Calculated properties

At the DFT (PBEsol) level, MgCdZn2Se3S (Cm) shows a cell volume (16 atoms) of 380.1 Å³.

According to r2SCAN meta-GGA, Ti3RhCo4Ir4 (P2/m) (remark: doubtful: two programs disagree under PBEsol) has a cell volume (12 atoms) of 160.4 Å³.

At the r2SCAN+rVV10 level, Ag3Sn (P6_3/mmc) shows a cell volume (8 atoms) of 148.4 Å³ and a volume per atom of 18.56 Å³.

According to r2SCAN meta-GGA, Ba2Sr3Ga4 (P2_1/c) has a cell volume (Z = 2) of 653.4 Å³ and a volume per atom of 36.30 Å³.

At the HSE06 hybrid DFT level, PdNi2InSb (P3m1) shows a cell volume (5 atoms) of 81.41 Å³.

At the r2SCAN meta-GGA level, Fe2CuGe (P4/mmm) shows a cell volume (28 atoms) of 344.4 Å³ and a volume per atom of 12.30 Å³.

At the r2SCAN+rVV10 level, Na2AsTe3 (P2_1/c) shows a cell volume (24 atoms) of 801.4 Å³.

At the DFT (PBEsol) level, Tl2CO (P3m1) shows a cell volume of 72.91 Å³ and a number of formula units Z of 1.

According to SCAN+rVV10, AlSiP (R3m) has a cell volume (hexagonal axes, 18 atoms) of 365.4 Å³.

According to GFN1-xTB (tight binding), GeSi5 (P2_1/m) has a cell volume (12 atoms) of 268.5 Å³.

At the PBE+D3(BJ) level, Zn2NCl (P3m1) shows a cell volume (4 atoms) of 66.42 Å³ and a volume per atom of 16.60 Å³.

At the DFT (PBEsol) level, Ga2AsSb (I-42d) shows a cell volume of 410.4 Å³ and a number of formula units Z of 4.

According to r2SCAN+U, ZnFe2O4 (Imma) has a cell volume (28 atoms) of 297.9 Å³.

At the r2SCAN+rVV10 level, LiAs3O4Cl2 (Cc) shows a cell volume of 640.4 Å³ and a number of atoms in the cell of 40.

According to DFT (PBEsol), FeCo3 (Pmmm) has a cell volume of 42.34 Å³ and a number of formula units Z of 1.

According to PET-OMat-S (machine-learned potential), Mg2SeTe (P4/mmm) has a cell volume of 95.70 Å³, a number of atoms in the cell of 4 and a volume per atom of 23.93 Å³.